Computed values

compound	space group	case	theory	remark	result
Cr2AlB	P63/mmc	-0.8% uniaxial strain along [11-20]	DFT-r2SCAN	-	average volume per atom 11.2 Å3/atom
Au6InO8Cl	Fm-3m	-	DFT-r2SCAN	-	Au 5d PDOS at E_F (states/eV/Au atom) 0.56; In 5s PDOS at E_F (states/eV/In atom) 0.00; In 5p PDOS at E_F (states/eV/In atom) 0.087; O 2p PDOS at E_F (states/eV/O atom) 0.35; Cl 3p PDOS at E_F (states/eV/Cl atom) 0.086
UNiAs2	P4/nmm	-	DFT-r2SCAN	-	largest atomic magnetic moment 2.18 μ_B; net magnetization 0.00 T; modulus of the electron spin polarization P(E_F) 0.00 %; energy advantage of parallel spin alignment over the best alternative arrangement -12 meV per magnetic atom
Y2Pt4Ga3Si	P-4m2	-	DFT-r2SCAN	-	real permittivity ε′ at 633 nm -7.0; imaginary part of the relative permittivity at 633 nm 15
C12H10N2O4SZn (011) surface	C2/c	outermost layer H (out of CH3), subsurface N (out of HNO), CH (out of C2H), C (out of C2H), H, HO (out of HNO), CH2 (out of CH3) and H	r2SCAN+rVV10	-	position of filled surface states above the valence band edge 1.14 eV; energy of the lowest unoccupied surface state below the CBM 0.72 eV; direction-averaged surface stress (tensile positive) -0.1 N/m
K3PaV2Se6	C2/m	-	r2SCAN+rVV10	-	electron density-of-states effective mass 21 m0; conduction band effective density of states N_c at 300 K 2.3e+21 cm^-3; gap to the next-higher conduction band in the same spin channel 0.04 eV; m_h 29 m0; m_dh* 18 m0; effective density of states for holes at T = 300 K 1.9e+21 cm^-3
BaPt2Ga4	Immm	-	PBEsol+SOC	-	Drude plasma energy 4.8 eV; rms Fermi velocity 0.68 ×10⁶ m/s; Allen–Dynes logarithmically averaged phonon energy 12 meV; α²F(ω)/ω-weighted RMS phonon energy 15 meV; λ⟨(ħω)²⟩ 84 meV²; phonon energy ħω where cumulative λ(ω) reaches λ/2 12 meV
thallium cadmium trifluoride fluoroperovskite	Pm-3m	-	HSE06+BSE	-	exciton binding energy (lowest direct state) 0.870 eV; spectral position of the lowest-energy bright exciton 4.963 eV; threshold energy for strong absorption (10 per micrometer) 4.739 eV; reflectivity at 589 nm 9.244 %; refractive index at 589 nm 1.874
Hf2ZrCo3	P4/mmm	-	DFT-r2SCAN	doubtful	formation energy per atom -0.40 eV per atom
glassy (ZnO)0.557(GeO2)0.206(WO3)0.206(In2O3)0.031	-	-	DFT-r2SCAN	a learned potential made the glass	static dielectric constant ε_0 11.7
I41/amd HfSiO4(110) on I-42d AgAlTe2(110)	-	-	r2SCAN+rVV10	-	work of interfacial separation 0.59 J m⁻²; shortest distance across the interface 1.80 Å; interface dipole barrier -0.19 eV
Cd2AsBr	I-42d	-	r2SCAN+rVV10	-	energy above the convex hull 48 meV atom⁻¹; cohesive energy E_c 2.24 eV per atom; mass density 5.15 g/cm³